DFT results

In₃Te₄ [P4̄3m, no. 215] by r2SCAN+rVV10 → unit cell volume (7 atoms) 257.7 Å³, volume per atom 36.82 Å³
β-silver(I) telluride by r²SCAN → unit cell volume (Z = 4) 276.6 Å³
Ca2MnBr6 [P-31m] by r2SCAN+U+rVV10 → unit cell volume (Z = 1) 274.1 Å³
NbTaLi₂O₆ [C2/m, no. 12] by PBEsol → unit cell volume 476.7 Å³, number of formula units Z 4
GaB₄P₄Sb [Imm2, no. 44] by PBEsol → unit cell volume 284.8 Å³, number of formula units Z 2
ZrNbNi2Si4 [P4mm] by PBEsol → unit cell volume 113.5 Å³, number of atoms in the cell 8
Ag₃Rb₂FrAs₂ [R3̄m, no. 166] by B1WC → unit cell volume (hexagonal axes) 722.2 Å³, number of formula units Z 3
SrPtSbO6 [P312] by r²SCAN → unit cell volume 129.4 Å³, number of atoms in the cell 9
PbRbBr₂Cl [I4/mcm, no. 140] by r2SCAN+rVV10 → unit cell volume (20 atoms) 741.8 Å³
β-MgMoO4 [C2/m] by r²SCAN → unit cell volume 640.3 Å³, number of formula units Z 8
Pb₃Sn₂SeTe₄ [Cm, no. 8] by PBEsol → unit cell volume (Z = 2) 630.6 Å³, volume per atom 31.53 Å³
Cd4Zn2STe5 [P3m1] by LDA → unit cell volume 359.0 Å³, number of atoms in the cell 12
WSr₂O₅ [Pnma, no. 62] by PBE → unit cell volume (32 atoms) 453.7 Å³
Mg₃PAs [Cmme, no. 67] by PBEsol → unit cell volume (Z = 4) 456.4 Å³
Ir₂ScHf [P4₂/mmc, no. 131] by r²SCAN → unit cell volume (16 atoms) 273.7 Å³
SnIrZr [P6̄2m, no. 189] by r²SCAN → unit cell volume (Z = 3) 173.5 Å³